DFT results

Calculations on C10H8N2O4S (space group P-1) with r2SCAN+rVV10 yield an electron mass (at 22° from the normal to the bc plane) of 4.6 m_e, an electron mass (at 19° from b) of 15 m_e and an electron mass (at 6° from the normal to the ab plane) of 22 m_e.
Calculations on Mg30NiFeO32 (space group P4/mmm, #123) with r2SCAN+U yield an electron mass (along c) of 13 m_e.
With r2SCAN+rVV10, we obtain for C12H12IN3O (space group P-1, #2) an electron mass (at 26° from a) of 2.2 m_e, an electron mass (at 15° from [1−10]) of 4.7 m_e and an electron mass (at 3° from the normal to the ab plane) of 35 m_e.
Calculations on C6H6ClN5 (space group P2_1, #4) with r2SCAN+rVV10 yield an electron mass (along a) of 2.7 m_e and an electron mass (along b) of 12 m_e.
Calculations on AgMgF6 (space group P-1, #2) with DFT (r2SCAN) yield an electron mass (at 14° from [10−1]) of 6.8 m_e and an electron mass (at 6° from [011]) of 13 m_e.
Calculations on Fe(SeO4)F (space group C2/c, #15) with r2SCAN+U yield an electron mass (at 19° from the normal to the bc plane) of 3.3 m_e, an electron mass (along b) of 3.7 m_e and an electron mass (at 19° from c) of 15 m_e.
With DFT (r2SCAN), we obtain for thortveitite-type Sc2Si2O7 an electron mass (along b) of 1.8 m_e, an electron mass (at 8° from the normal to the bc plane) of 2.2 m_e and an electron mass (at 8° from c) of 2.7 m_e.
With DFT (r2SCAN), we obtain for InAlO3 (space group R-3, #148) an electron mass (in the ab plane) of 0.33 m_e and an electron mass (along c) of 0.28 m_e.
Calculations on Tl3Mn2PaS6 (space group C2/m, #12) with DFT (r2SCAN) yield an electron mass (at 8° from c) of 0.63 m_e, an electron mass (at 8° from the normal to the bc plane) of 1.2 m_e and an electron mass (along b) of 1.2 m_e.
Calculations on Hf2ON2 (space group P1, #1) with DFT (r2SCAN) yield an electron mass (at 12° from [111]) of 0.62 m_e, an electron mass (at 6° from [01−1]) of 0.64 m_e and an electron mass (at 9° from a) of 0.68 m_e.
With r2SCAN+rVV10, we obtain for C8H18N4O3 (space group C2/c, #15) an electron mass (at 4° from a) of 0.79 m_e, an electron mass (along b) of 1.7 m_e and an electron mass (at 4° from the normal to the ab plane) of 2.2 m_e.
Calculations on Li2V2O3(PO4)2 (space group P2_12_12, #18) with DFT (r2SCAN) yield an electron mass (along a) of 1.0 m_e and an electron mass (along b) of 6.8 m_e.
With r2SCAN+rVV10, we obtain for Rb3N2F9 (space group P321, #150) an electron mass (in the ab plane) of 2.4 m_e and an electron mass (along c) of 5.1 m_e.
With DFT (r2SCAN), we obtain for Sr2GaNbO6 (space group C2/m, #12) an electron mass (along b) of 1.5 m_e, an electron mass (along c) of 1.7 m_e and an electron mass (normal to the bc plane) of 3.7 m_e.
With r2SCAN+rVV10, we obtain for Cu2Br13 (space group P-1, #2) an electron mass (along [101]) of 3.3 m_e.
With DFT (r2SCAN), we obtain for Na6TlF12 (space group R-3, #148) an electron mass (in the ab plane) of 3.8 m_e and an electron mass (along c) of 3.3 m_e.
Calculations on NaLi2I2Br (space group Cmc2_1, #36) with r2SCAN+rVV10 yield an electron mass (along a) of 0.37 m_e, an electron mass (along b) of 0.38 m_e and an electron mass (along c) of 0.38 m_e.
With DFT (r2SCAN), we obtain for K2MgV2O7 (space group P4_2/mnm, #136) an electron mass (in the ab plane) of 24 m_e.
Calculations on Li2Pb3PaS6 (space group C2/m, #12) with DFT (r2SCAN) yield an electron mass (along [10−1]) of 0.84 m_e, an electron mass (at 2° from [101]) of 1.8 m_e and an electron mass (along b) of 2.1 m_e.
With r2SCAN+rVV10, we obtain for C2H5N4O3PZn (space group P21/c) an electron mass (along b) of 5.4 m_e, an electron mass (at 10° from a) of 10 m_e and an electron mass (at 10° from the normal to the ab plane) of 39 m_e.
Calculations on Cs3Mn2Br7 (space group I4/mmm, #139) with r2SCAN+U+rVV10 yield an electron mass (in the ab plane) of 0.33 m_e and an electron mass (along c) of 1.1 m_e.
With r2SCAN+rVV10, we obtain for C32H26N2 (space group P-1, #2) an electron mass (at 8° from c) of 4.1 m_e, an electron mass (at 19° from b) of 8.2 m_e and an electron mass (at 15° from the normal to the bc plane) of 25 m_e.
With DFT (r2SCAN), we obtain for CsRb2K3F6 (space group C2/m, #12) an electron mass (at 20° from [10−1]) of 0.53 m_e and an electron mass (across that direction) of 0.49 m_e.
Calculations on CsLiHfS3 (space group Cmcm) with DFT (r2SCAN) yield an electron mass (along c) of 0.32 m_e and an electron mass (along a) of 0.49 m_e.